First-principles data

triclinic BaIn(BF₄)F₂ (P1, #1)
functional: r2SCAN
calculated band gap volume deformation potential: 0.96 eV
calculated direct band gap deformation potential ∂Eg,dir/∂ln V: -1.07 eV